{"compound": "VCo₃", "space_group": "P6₃/mmc", "method": "r2SCAN meta-GGA", "density of states at the Fermi level [per eV per atom]": 0.73}
{"compound": "ScMgPdSn", "space_group": "F-43m", "method": "r2SCAN meta-GGA", "density of states at the Fermi level [per eV per atom]": 0.35}